First-principles data

Task: estimate the DFT (PBEsol) result for BaTiV₂O₈ (P3̄m1).
Answer: unit cell volume 184.2 Å³ and number of formula units Z 1